Simulation summary

compound, space group, theory, result, experiment
barium dihydride (BaH2), Pnma, PET-OMAD-S (machine-learned potential), lowest optical-branch frequency at the BZ center (negative for an imaginary mode) 57.64 cm⁻¹; mean linear thermal expansivity at 300 K 17.89 ppm/°C; average Grüneisen parameter at 300 K 1.047; isobaric heat capacity at 300 K 47.07 J/(mol K); S(298.15 K) 58.74 J/(mol K), "heat capacity = 46 J/(mol K) (298 K), standard entropy = 63 J/(mol K) (298 K)"
C14 Laves phase Cd2Yb, -, r²SCAN, constant-volume heat capacity at 50 K 47.7 J/(mol K); constant-volume heat capacity at 100 K 65.7 J/(mol K); constant-volume heat capacity at 200 K 72.3 J/(mol K); constant-volume heat capacity at 298 K 73.8 J/(mol K); constant-volume heat capacity at 600 K 74.4 J/(mol K); constant-volume heat capacity at 1000 K 74.7 J/(mol K), -